LiPbN (space group P4₂/mmc, tetragonal) by DFT-PBEsol => volume of the conventional unit cell (Z = 2) 99.49 Å³
ScTaVO₆ (space group P4₂nm, tetragonal) by r²SCAN+U => volume of the conventional unit cell (18 atoms) 200.5 Å³